Calculated properties

MgRh2Si2 (space group I4/mmm, no. 139) by r2SCAN meta-GGA -> interband ε2 at 3 eV 9.5, interband ε2 at 5 eV 7.8